Computed values

BiPTe2S in No. 10 by PET-MAD-S 1.6+D3(BJ) (machine-learned potential) → bulk elastic modulus 33 GPa
magnesium aluminum rhodium oxide MgAlRhO4 in No. 74 by r²SCAN → bulk elastic modulus 194 GPa
Ba8Sr2Mg2Al2OsTa2W3O30 in Immm by r²SCAN+U → bulk elastic modulus 160 GPa
ZnTl3AsSe4 in No. 1 by PET-MAD-S 1.6+D3(BJ) (machine-learned potential) → bulk elastic modulus 32 GPa
Pd7InSb2 in I4/mmm by r²SCAN → bulk elastic modulus 141 GPa
LiZnGe in P-6m2 by r²SCAN → bulk elastic modulus 59 GPa
Sc4C2AsS in No. 187 by r²SCAN → bulk elastic modulus 126 GPa
SrCaBN2Cl in Pnma by r²SCAN → bulk elastic modulus 63 GPa
K2AuBr2Cl2 in Cmmm by optB88-vdW → bulk elastic modulus 16 GPa
NiMn2V3(AsO4)6 in No. 146 by r²SCAN+U → bulk elastic modulus 104 GPa
zirconium zinc telluride Zr6ZnTe2 in No. 189 by r²SCAN → bulk elastic modulus 115 GPa
ordered Ta2.5Nb1.5Au in No. 38 by PBEsol → bulk elastic modulus 198 GPa